With r2SCAN+rVV10, we obtain for bilayer PbF4 (remark: this method failed a lab check: normal stiffness) a normal traction–separation stiffness of 108 GPa/nm.

With r2SCAN+rVV10, we obtain for the MgBr$_{2}$ homobilayer (remark: this method failed a lab check: normal stiffness) a normal traction–separation stiffness of 38.3 GPa/nm.